Q: What does Boltzmann equation in r2SCAN+rVV10, with S's mass set to 127.6 give for monoclinic As₂Te₂S in P2₁/c (temperature: 300, mass of: S, mass: 127.6)?
A: The Tr(κph)/3 at room temperature from the phonon Boltzmann equation at the r2SCAN level, with one atomic species assigned a different mass is 1.80 W/m-K, the largest principal value of the r2SCAN BTE lattice thermal conductivity tensor at room temperature with the mass of one element artificially altered is 2.96 W/m-K, the smallest principal component of the lattice thermal conductivity tensor at room temperature from the Boltzmann transport equation with r²SCAN and a modified mass for one element is 0.75 W/m-K, the κL,max/κL,min at room temperature (r²SCAN, BTE, mass of one element modified) is 3.96, the isotopically pure average lattice thermal conductivity at room temperature (r2SCAN, BTE, one element's mass changed) is 1.82 W/m-K and the mean relative phonon linewidth at room temperature (BTE, r2SCAN, one element's mass changed) is 1.04 %.

Task: estimate the Boltzmann equation in r2SCAN+rVV10, with Ag's mass set to 63.5 result for AgMgInTe3 in Cm (temperature: 300, mass of: Ag, mass: 63.5).
Answer: Tr(κph)/3 at room temperature from the phonon Boltzmann equation at the r2SCAN level, with one atomic species assigned a different mass 2.15 W/m-K, largest principal value of the r2SCAN BTE lattice thermal conductivity tensor at room temperature with the mass of one element artificially altered 2.44 W/m-K, smallest principal component of the lattice thermal conductivity tensor at room temperature from the Boltzmann transport equation with r²SCAN and a modified mass for one element 1.96 W/m-K, κL,max/κL,min at room temperature (r²SCAN, BTE, mass of one element modified) 1.25, isotopically pure average lattice thermal conductivity at room temperature (r2SCAN, BTE, one element's mass changed) 2.16 W/m-K and mean relative phonon linewidth at room temperature (BTE, r2SCAN, one element's mass changed) 2.78 %